Calculated properties

Crystal; Space group; Theory; Result
monoclinic Rh₃Co₂RuMoTa; Pm; DFT-HSE06; volume of the unit cell (Z = 1) 105.8 Å³
ErAu; Pm-3m; BLYP; cell volume V (Z = 1) 47.64 Å³
TaW2VP4; P-6m2; PET-OMat-S (machine-learned potential); "cell volume V 116.7 Å³; number of atoms in the cell 8"
orthorhombic CoAgCs₃O₄; Immm; DFT-r2SCAN; unit cell volume (36 atoms) 950.8 Å³
tetragonal Al₄Ga₂PtNa; P4/mmm; DFT-r2SCAN; "unit cell volume 149.3 Å³; number of atoms in the cell 8"
hexagonal K₆AsBi; P6̄m2; SCAN+rVV10; "conventional cell volume 322.7 Å³; number of atoms in the cell 8"
LiNiFeO3; C2/m; r2SCAN+U; "volume of the unit cell 213.4 Å³; number of atoms in the cell 24"
Be2LaScO5; Cc; SevenNet-l3i5 (machine-learned potential); "conventional cell volume 410.9 Å³; number of formula units Z 4; volume per atom 11.41 Å³"